DFT results

When MgTi2O2(PO4)2 in P21/c is calculated with r2SCAN with HSE06 band edges (remark: only lower bounds), the p-type Fermi-level pinning energy relative to the valence band maximum is 1.92 eV and the depth of the n-type pinning level below EC is 0.35 eV.
When BeCdSi2P4 in I-4 is calculated with r2SCAN with HSE06 band edges, the p-type Fermi-level pinning energy relative to the valence band maximum is 0.38 eV and the depth of the n-type pinning level below EC is 0.12 eV.